Simulation summary

| compound | symmetry | theory | result |
|---|---|---|---|
| MgNbIrNi | F-43m | LAK | unit cell volume 243.5 Å³; number of atoms in the cell 16 |
| filled skutterudite PrFe<sub>4</sub>P<sub>12</sub> | - | revPBE | unit cell volume 484.8 Å³; number of formula units Z 2 |
| HfCuGa | P-6m2 | DFT-r2SCAN | unit cell volume (6 atoms) 96.30 Å³ |
| B20 RhSi | - | DFT-PBE | unit cell volume (8 atoms) 105.1 Å³; volume per atom 13.13 Å³ |
| RbMnVO4 | P63 | r²SCAN+rVV10 | unit cell volume (56 atoms) 953.1 Å³ |
| RbBaCl3 | P4/mbm | PET-OMAD-S (machine-learned potential) | unit cell volume 376.9 Å³; number of formula units Z 2 |
| Ti<sub>2</sub>PdAg | Fm-3m | BEEF-vdW | unit cell volume (16 atoms) 274.5 Å³ |
| BiZr<sub>2</sub>NbO<sub>8</sub> | P-1 | r²SCAN+rVV10 | unit cell volume 299.8 Å³; number of atoms in the cell 24 |